Calculated properties

At the r2SCAN+rVV10 with HSE06 band edges level, Pm-3m SrTiO$_3$(100) covered by Pnma TiB(001) (remark: this method failed a lab check: a barrier's change between two metals on one substrate) shows a φ$_{Bn}$ of 0.27 eV and a φ$_{Bp}$ of 3.06 eV.
According to r2SCAN+rVV10 with HSE06 band edges, Pnma LaGaO$_3$(100) covered by Pm-3m FeCo(110) (remark: this method failed a lab check: a barrier's change between two metals on one substrate) has a φ$_{Bn}$ of 1.79 eV and a φ$_{Bp}$ of 3.71 eV.
At the r2SCAN+rVV10 with HSE06 band edges level, P6$_3$/mmc MoTe$_2$(0001) covered by P6$_3$/mmc PtSn(10-11) (remark: this method failed a lab check: a barrier's change between two metals on one substrate) shows a φ$_{Bn}$ of 0.467 eV and a φ$_{Bp}$ of 0.742 eV.
At the r2SCAN+rVV10 with HSE06 band edges level, P4/nmm ZrSiSe(001) on I-42m Cu2HgSiTe4(110) (remark: this method failed a lab check: a barrier's change between two metals on one substrate) shows a φ$_{Bn}$ of 0.432 eV and a φ$_{Bp}$ of 0.261 eV.
According to r2SCAN with HSE06 band edges, a ScAu/AlN(0001) stack (remark: this method failed its lab check) has a φ$_{Bn}$ of 2.82 eV and a φ$_{Bp}$ of 2.78 eV.
At the r2SCAN with HSE06 band edges level, a RhPb$_2$/SiGe(100) stack (remark: this method failed its lab check) shows a φ$_{Bn}$ of 0.82 eV and a φ$_{Bp}$ of 0.21 eV.
According to r2SCAN+rVV10 with HSE06 band edges, Pm-3m SrTiO$_3$(100) covered by P6$_3$/mmc AuSn(10-10), coincidence cell 2 (remark: this method failed a lab check: a barrier's change between two metals on one substrate) has a φ$_{Bn}$ of 0.433 eV and a φ$_{Bp}$ of 2.90 eV.
According to r2SCAN+rVV10 with HSE06 band edges, Pm-3m SrTiO$_3$(100) covered by P4/mmm TiAl(110) (remark: this method failed a lab check: a barrier's change between two metals on one substrate) has a φ$_{Bn}$ of 0.21 eV and a φ$_{Bp}$ of 3.13 eV.